| Compound | Space group | Functional | Result |
|---|---|---|---|
| tetragonal ZnPbTe2 (zinc lead telluride) | P-4m2 | hybrid DFT (HSE06) | cell volume V 149.8 Å³; number of atoms in the cell 4; volume per atom 37.45 Å³ |
| tetragonal LuSeF | P4/nmm | DFT (PBEsol) | volume of the conventional unit cell 98.63 Å³; number of atoms in the cell 6; volume per atom 16.44 Å³ |
| rhombohedral NdCuO3 (neodymium copper oxide) | R-3c | DFT (r2SCAN) | unit cell volume (hexagonal axes) 335.1 Å³; number of formula units Z 6 |
| MoSe2 | P-3m1 | rev-vdW-DF2 | volume of the unit cell (Z = 1) 61.21 Å³ |
| tetragonal MgBeI4 (magnesium beryllium iodide) | P-42c | r2SCAN+rVV10 | cell volume 437.9 Å³; number of formula units Z 2 |
| Cs2YNpO6 | R-3m | DFT (r2SCAN) | unit-cell volume (hexagonal axes) 1114 Å³; number of formula units Z 6 |
| rhombohedral intermetallic Co2In3Ni2 | R3m | DFT (PBEsol) | cell volume (hexagonal axes, 21 atoms) 324.5 Å³; volume per atom 15.45 Å³ |
| cubic KAt | F-43m | DFT (r2SCAN) | unit-cell volume (8 atoms) 540.1 Å³ |
| rhombohedral K3SbS3 | R3m | DFT (r2SCAN) | cell volume (hexagonal axes) 645.8 Å³; number of atoms in the cell 21 |
| hexagonal Sc6FeTe2 (scandium iron telluride) | P-62m | DFT (r2SCAN) | conventional cell volume (9 atoms) 198.4 Å³ |
| orthorhombic CoPS | Pmn21 | DFT (r2SCAN) | unit-cell volume 80.52 Å³; number of atoms in the cell 6 |
| rhombohedral ZnCN2 | R-3m | DFT (r2SCAN) | unit cell volume (hexagonal axes, Z = 3) 127.5 Å³ |